Computed values

TlCuPdCl₅ (space group C2/c) was studied in r2SCAN+U+rVV10, where its occupied Pd 4d band center relative to the Fermi level equals -3.51 eV, its Cl 3p orbital occupancy per atom equals 5.4 and its occupied Cl 3p band center relative to the Fermi level equals -3.41 eV. Fe4InSb12 (space group Im-3) was studied in r2SCAN, where its occupied Sb 5s band center relative to the Fermi level equals -9.31 eV, its Sb 5p orbital occupancy per atom equals 3.3 and its occupied Sb 5p band center relative to the Fermi level equals -3.13 eV. HgSn₄Se₈ (space group R-3m) was studied in r2SCAN+rVV10, where its occupied Se 4p band center relative to the Fermi level equals -3.24 eV. EuPdP (space group P63/mmc) was studied in r2SCAN, where its occupied P 3p band center relative to the Fermi level equals -2.99 eV.